DFT results

We ran HSE06+D3 on Zr2TiS3H3Br3 (Cm) and found that its unit cell volume is 414.2 Å³ and its number of atoms in the cell is 24.

We ran WC on In6AlGaP2Sb6 (Imm2) and found that its unit cell volume (32 atoms) is 996.1 Å³.